First-principles data

| compound | symmetry | functional | result |
|---|---|---|---|
| Ca3ZnN2O | P4/mmm | revM06 | volume of the unit cell 109.2 Å³; number of formula units Z 1 |
| Co2 Mn1 P2 W1 | No. 31 | GGA-PBEsol | volume of the unit cell 136.6 Å³; number of formula units Z 2; volume per atom 11.38 Å³ |
| Ba2CaSnSe3S | Pm | HSE | volume of the unit cell 246.8 Å³; number of formula units Z 1 |
| B2 Ca1 Co2 O1 | No. 139 | r²SCAN | volume of the unit cell 122.9 Å³; number of atoms in the cell 12; volume per atom 10.24 Å³ |
| Tl2PBi | I-42d | MACE-MPA-0 (machine-learned potential) | volume of the unit cell 547.3 Å³; number of atoms in the cell 16 |
| ZrSnSe4 | P2/m | optB88-vdW | volume of the unit cell (Z = 1) 162.3 Å³ |
| Hg4 Pd5 Y1 | No. 139 | r²SCAN | volume of the unit cell (20 atoms) 383.6 Å³ |
| Hg1223 (Ba2Ca2Cu3HgO8) | No. 123 | r²SCAN | volume of the unit cell 237.8 Å³; number of atoms in the cell 16 |
| Co1 Hf1 In1 | No. 189 | r²SCAN | volume of the unit cell 155.5 Å³; number of formula units Z 3; volume per atom 17.28 Å³ |
| Ni2 Pt3 Sc1 | No. 65 | GGA-PBEsol | volume of the unit cell 181.8 Å³; number of atoms in the cell 12; volume per atom 15.15 Å³ |
| hP12-WB2 | P63/mmc | r2SCAN+rVV10 | volume of the unit cell (12 atoms) 109.1 Å³; volume per atom 9.094 Å³ |
| Cd2 Hg1 S2 Se1 | No. 156 | GGA-PBEsol | volume of the unit cell (Z = 1) 156.2 Å³ |
| Al5 Co2 Ta1 | No. 10 | HISS | volume of the unit cell 110.4 Å³; number of formula units Z 1 |
| Ca1 I3 Tl1 | No. 63 | GGA-PBE | volume of the unit cell 832.6 Å³; number of formula units Z 4 |
| V8MnAu2Al | Pmmm | GGA-PBE | volume of the unit cell (Z = 2) 340.3 Å³; volume per atom 14.18 Å³ |
| ordered Sn0.75Si0.25 | No. 115 | r²SCAN | volume of the unit cell 124.4 Å³; number of atoms in the cell 4; volume per atom 31.09 Å³ |